Ti3Se4STe (Cm)
functional: r2SCAN+D3(BJ)
cell volume: 403.8 Å³
number of atoms in the cell: 18

Bi2GeTe4 (No. 166)
functional: vdW-DF3-opt2
cell volume (hexagonal axes, 21 atoms): 678.5 Å³

intermetallic RbK2Bi (No. 187)
functional: r2SCAN+rVV10
cell volume: 368.6 Å³
number of atoms in the cell: 8
volume per atom: 46.07 Å³

ZnGa2SnAs4 (zinc gallium tin arsenide) (No. 121)
functional: r2SCAN+rVV10
cell volume (Z = 2): 379.4 Å³

intermetallic LuPdAu3 (No. 8)
functional: DFT (PBEsol)
cell volume (10 atoms): 175.5 Å³

PbPtO3 (lead platinum oxide) (No. 63)
functional: r2SCAN meta-GGA
cell volume: 262.6 Å³
number of atoms in the cell: 20

NiAg5In4 (C2/m)
functional: HSE06 hybrid DFT
cell volume: 418.4 Å³
number of atoms in the cell: 20

CrTaN2 (chromium tantalum nitride) (No. 166)
functional: DFT (PBEsol)
cell volume (hexagonal axes, Z = 3): 113.0 Å³

CuInI4 (copper indium iodide) (No. 164)
functional: DFT-LDA
cell volume (12 atoms): 357.4 Å³

NbMoSi (niobium molybdenum silicide) (No. 69)
functional: DFT (PBEsol)
cell volume (Z = 8): 361.2 Å³

Hf2AgZn2 (P4/mbm)
functional: r2SCAN meta-GGA
cell volume: 177.4 Å³
number of formula units Z: 2
volume per atom: 17.74 Å³

BiSbSeTe2 (No. 8)
functional: PET-MAD-S 1.6 (machine-learned potential)
cell volume: 660.3 Å³
number of formula units Z: 4

Ag2SrCaMg2Si2N6 (C2)
functional: r2SCAN meta-GGA
cell volume: 358.2 Å³
number of formula units Z: 2
volume per atom: 12.79 Å³

intermetallic BaAg2Bi4 (No. 65)
functional: rev-vdW-DF2
cell volume (14 atoms): 423.9 Å³

Ti2Ge (titanium germanide) (No. 194)
functional: r2SCAN meta-GGA
cell volume (6 atoms): 93.72 Å³

cementite (Fe3C)
functional: AM05
cell volume: 143.2 Å³
number of formula units Z: 4

Mg4BiSbP2O12 (Amm2)
functional: SOGGA11
cell volume (Z = 2): 540.8 Å³

Rb2O (rubidium oxide) (No. 166)
functional: rev-vdW-DF2
cell volume (hexagonal axes): 518.2 Å³
number of atoms in the cell: 18

La6GaTe5 (lanthanum gallium telluride) (No. 12)
functional: r2SCAN+rVV10
cell volume: 804.7 Å³
number of atoms in the cell: 24

CsK2TaO4 (I-42m)
functional: r2SCAN meta-GGA
cell volume (16 atoms): 345.0 Å³
volume per atom: 21.56 Å³

Ag3VO4 (silver vanadium oxide) (No. 15)
functional: r2SCAN meta-GGA
cell volume (Z = 4): 462.4 Å³

V2KS2O (No. 123)
functional: DFT (PBEsol)
cell volume: 103.0 Å³
number of atoms in the cell: 6

Cu2Zn2O3 (copper zinc oxide) (No. 5)
functional: r2SCAN meta-GGA
cell volume (Z = 22): 1839 Å³
volume per atom: 11.94 Å³

VMnIrAl (F-43m)
functional: r2SCAN meta-GGA
cell volume (16 atoms): 203.2 Å³